Simulation summary

Within r2SCAN+U, rhombohedral ZnMn2MoO6 (R3) is found to have a cell volume V (hexagonal axes, Z = 3) of 336.9 Å³.

cubic perovskite strontium ferrate(IV) (Pm-3m) was studied in MS2, where its cell volume V equals 55.44 Å³, its number of atoms in the cell equals 5 and its volume per atom equals 11.09 Å³.